* In7As5Te3 [R3m]: r2SCAN+rVV10 volume 30.4 Å³/atom
* SnMoSe4 [Cm]: r2SCAN+rVV10 average DOS within approximately ±0.2 eV of the Fermi level 0.407 states/eV per atom
* ThMgZn [P-62m]: r2SCAN meta-GGA Th-site Vzz 25.0 ×10²¹ V/m², (Vxx − Vyy)/Vzz at the Th site 0.05, size of the Th NMR quadrupolar coupling CQ 1877 MHz, max. NQR freq. (Th) 563 MHz, Mg-site Vzz -0.38 ×10²¹ V/m², (Vxx − Vyy)/Vzz at the Mg site 0.64
* CsCrBr3 (cesium chromium tribromide) [C2/c]: r2SCAN+U+rVV10 site-averaged Cr spin moment (incl. induced contributions) 4 μ_B
* 1T-hafnium disulfide, holes: HSE06 with spin–orbit coupling peak τ-scaled power factor σS²/τ at 300 K 11 ×10¹⁰ W/(m K² s), peak τ-scaled power factor σS²/τ at 600 K 29 ×10¹⁰ W/(m K² s), peak τ-scaled power factor σS²/τ at 900 K 54 ×10¹⁰ W/(m K² s)
* HfAgCuIn [F-43m]: r2SCAN meta-GGA E_form -0.09 eV per atom
* Ta2Mo3N5 [P-6m2]: DFT (PBEsol) intrinsic resistivity at 300 K 37.4 μΩ·cm
* V10Si6B [P-31m]: r2SCAN meta-GGA modulus of elasticity in shear 147 GPa, elastic modulus 358 GPa, ν 0.22, crystallographic density Dx 5.42 g/cm3, bulk modulus of elasticity 213 GPa, universal elastic anisotropy (AU) 0.10